Simulation summary

## TiNiSb (F-43m)
r2SCAN+SOC results
orbital magnetic moment of titanium with spins along [1 −1 1]: -0.004 μB
orbital magnetic moment of nickel with spins along [1 −1 1]: 0.003 μB
orbital magnetic moment of titanium with spins along [110]: -0.002 μB
orbital magnetic moment of nickel with spins along [110]: 0.002 μB

## Fe6Pd12Pt (#148)
r2SCAN+SOC results
orbital contribution to the Pt magnetic moment with spins oriented along the c axis: 0.137 μB
m_orb(Pt) for M ∥ a: 0.099 μB

## CuMnScSi2 (#119)
r2SCAN+SOC results
orbital contribution to the Cu magnetic moment with spins oriented along the c axis: 0.004 μB
m_orb(Cu) for M ∥ a: 0.003 μB

## CoFe2GaN (#123)
r2SCAN+SOC results
orbital contribution to the Co magnetic moment with spins oriented along the c axis: 0.069 μB
orbital contribution to the Ga magnetic moment with spins oriented along the c axis: -0.001 μB
orbital contribution to the N magnetic moment with spins oriented along the c axis: 0.002 μB